Calculations on Fm-3m GeTe(100) on Ia-3 Gd2O3(110) with r²SCAN+rVV10 yield a work of separation W_sep of 0.88 J m⁻², a shortest interfacial contact distance of 1.86 angstrom and a dipole-induced potential shift at the interface of 1.89 eV.

With r²SCAN+rVV10, we obtain for a rhombohedral Ga2O3 (01-12)/α-SnWO4 (010) stack a work of separation W_sep of 0.887 J m⁻², a shortest interfacial contact distance of 2.19 angstrom and a dipole-induced potential shift at the interface of 0.521 eV.

With r²SCAN+rVV10, we obtain for Fm-3m NbN(100) on Pm-3n V3Ge(100) a work of separation W_sep of 2.96 J m⁻², a shortest interfacial contact distance of 1.94 angstrom and a junction contact potential of -0.395 eV.

Calculations on P-6m2 WC(10-10) on P4/mmm MnAl(101) with r²SCAN+rVV10 yield a work of separation W_sep of 4.36 J m⁻², a shortest interfacial contact distance of 1.89 angstrom and a junction contact potential of 0.71 eV.

Calculations on an orthorhombic Si2N2O (010)/cubic Si (111) stack with r²SCAN+rVV10 yield a work of separation W_sep of 2.34 J m⁻², a shortest interfacial contact distance of 1.77 angstrom and a dipole-induced potential shift at the interface of 0.202 eV.

Calculations on a rhombohedral CsGeI3 (11-20)/orthorhombic BaZnF4 (010) stack with r²SCAN+rVV10 yield a work of separation W_sep of 0.21 J m⁻², a shortest interfacial contact distance of 3.28 angstrom and a dipole-induced potential shift at the interface of -0.09 eV.

With r²SCAN+rVV10, we obtain for a tetragonal Ga2AsP (112) [zincblende (110)]/rhombohedral KErTe2 (10-14) stack a work of separation W_sep of 0.338 J m⁻², a shortest interfacial contact distance of 2.53 angstrom and a dipole-induced potential shift at the interface of 0.777 eV.

Calculations on a tetragonal Cr5B3 (112)/Td-TaIrTe4 (001) stack with r²SCAN+rVV10 yield a work of separation W_sep of 1.95 J m⁻², a shortest interfacial contact distance of 2.47 angstrom and a junction contact potential of -0.618 eV.

With r²SCAN+rVV10, we obtain for a cubic YPd3 (100)/zircon-type HfSiO4 (110) stack (remark: this method failed a lab check: work of separation) a work of separation W_sep of 1.22 J m⁻².

Calculations on I-42m V3S(101) on P2/c InNbO4(010) with r²SCAN+rVV10 (remark: this method failed a lab check: work of separation) yield a work of separation W_sep of 2.44 J m⁻².

Calculations on a bcc Nb (110)/hexagonal Ti3Se4 (11-20) stack with r²SCAN+rVV10 yield a work of separation W_sep of 2.11 J m⁻², a shortest interfacial contact distance of 2.53 angstrom and a junction contact potential of 0.241 eV.

With r²SCAN+rVV10, we obtain for a β′-NbRu (101)/cubic BaO (100) stack (remark: this method failed a lab check: work of separation) a work of separation W_sep of 1.46 J m⁻².

Calculations on a rhombohedral InGaZnO4 (11-20)/monoclinic ScTaO4 (010) stack with r²SCAN+rVV10 yield a work of separation W_sep of 1.08 J m⁻², a shortest interfacial contact distance of 2.01 angstrom and a dipole-induced potential shift at the interface of -0.351 eV.

Calculations on the MoO2 (100) (tugarinovite type)/Au (001) interface with r²SCAN+rVV10 yield a work of separation W_sep of 1.08 J m⁻², a work of adhesion (lesser of the work of separation and twice the metal surface energy) of 1.08 J m⁻², an angle of contact of 103 ° and an interfacial separation of 2.15 angstrom.

Calculations on a chalcopyrite MgGeP2 (110)/rhombohedral CsICl2 (11-20) stack with r²SCAN+rVV10 yield a work of separation W_sep of 0.26 J m⁻², a shortest interfacial contact distance of 2.54 angstrom and a dipole-induced potential shift at the interface of 0.92 eV.

With r²SCAN+rVV10, we obtain for a rhombohedral Y2C (0001)/cubic PbSe (100) stack (remark: this method failed a lab check: work of separation) a work of separation W_sep of 2.16 J m⁻².

Calculations on a tetragonal Nb5Te4 (110)/hexagonal AlN (11-20) stack with r²SCAN+rVV10 (remark: this method failed a lab check: work of separation) yield a work of separation W_sep of 0.85 J m⁻².

Calculations on a monoclinic La2Si2O7 (011)/tetragonal AlGaAs2 (112) [zincblende (110)] stack with r²SCAN+rVV10 yield a work of separation W_sep of 0.82 J m⁻², a shortest interfacial contact distance of 1.80 angstrom and a dipole-induced potential shift at the interface of -1.16 eV.

Calculations on a tetragonal Ga2AsP (112) [zincblende (110)]/orthorhombic Cs2S3 (010) stack, coincidence cell 2 with r²SCAN+rVV10 yield a work of separation W_sep of 0.228 J m⁻², a shortest interfacial contact distance of 3.62 angstrom and a dipole-induced potential shift at the interface of 1.46 eV.

Calculations on R3m InSe(0001) on R-3m CuAlO2(01-12) with r²SCAN+rVV10 yield a work of separation W_sep of 0.331 J m⁻², a shortest interfacial contact distance of 2.99 angstrom and a dipole-induced potential shift at the interface of 0.0219 eV.

Calculations on a fcc Rh (100)/hexagonal CuS (0001) stack with r²SCAN+rVV10 yield a work of separation W_sep of 2.97 J m⁻², a shortest interfacial contact distance of 2.25 angstrom and a junction contact potential of 1.39 eV.

With r²SCAN+rVV10, we obtain for a tetragonal BaTiO3 (110)/orthorhombic KNbO3 (010) stack, coincidence cell 2 a work of separation W_sep of 2.61 J m⁻², a shortest interfacial contact distance of 2.02 angstrom and a dipole-induced potential shift at the interface of -0.389 eV.

Calculations on P42/mnm RuO2(110) on I41/amd ZrSiO4(100) with r²SCAN+rVV10 (remark: this method failed a lab check: work of separation) yield a work of separation W_sep of 0.86 J m⁻².

Calculations on a hexagonal Tc (0001)/monoclinic Nb2O5 (100) stack with r²SCAN+rVV10 (remark: this method failed a lab check: work of separation) yield a work of separation W_sep of 2.04 J m⁻².

With r²SCAN+rVV10, we obtain for a rhombohedral IrF3 (10-14)/cubic GaAs (110) stack a work of separation W_sep of 2.36 J m⁻², a shortest interfacial contact distance of 1.95 angstrom and a dipole-induced potential shift at the interface of 2.72 eV.

With r²SCAN+rVV10, we obtain for a cubic BAs (110)/cubic MgAl2O4 (110) stack a work of separation W_sep of 1.49 J m⁻², a shortest interfacial contact distance of 1.44 angstrom and a dipole-induced potential shift at the interface of 1.55 eV.

Calculations on P42/ncm AuBr(001) on P-4m2 InGaAs2(001) [zincblende (100)] with r²SCAN+rVV10 yield a work of separation W_sep of 0.30 J m⁻², a shortest interfacial contact distance of 3.29 angstrom and a dipole-induced potential shift at the interface of -0.47 eV.

Calculations on a hexagonal Ti (0001)/tetragonal InGaAs2 (100) [zincblende (110)] stack with r²SCAN+rVV10 (remark: this method failed a lab check: work of separation) yield a work of separation W_sep of 2.70 J m⁻².

With r²SCAN+rVV10, we obtain for a rhombohedral RbLuS2 (0001)/cubic GaP (111)B stack a work of separation W_sep of 0.590 J m⁻², a shortest interfacial contact distance of 3.40 angstrom and a dipole-induced potential shift at the interface of -3.27 eV.

Calculations on a body-centered tetragonal In (101)/hexagonal MgB2 (10-11) stack, coincidence cell 2 with r²SCAN+rVV10 yield a work of separation W_sep of 1.44 J m⁻², a shortest interfacial contact distance of 2.39 angstrom and a junction contact potential of 0.419 eV.

Calculations on a Chevrel-phase Mo3Te4 (10-11)/hexagonal AlN (11-20) stack with r²SCAN+rVV10 (remark: this method failed a lab check: work of separation) yield a work of separation W_sep of 0.856 J m⁻².

Calculations on an orthorhombic CrB (010)/rhombohedral KPrTe2 (10-11) stack, coincidence cell 2 with r²SCAN+rVV10 (remark: this method failed a lab check: work of separation) yield a work of separation W_sep of 1.22 J m⁻².